Calculated properties

OFR2 predicts that BaH$_{4}$Ti in R$\bar{3}$m, #166 (remark: doubtful: the cell's symmetry or starting geometry may have kept it from a lower structure) has a density of electronic states g(E) within roughly 0.4 eV on either side of the Fermi level of 0.470 states/eV per atom.